DFT results

With PBEsol, we obtain for PtZn (space group Pm-3m, no. 221) a unit cell volume (Z = 1) of 27.95 Å³.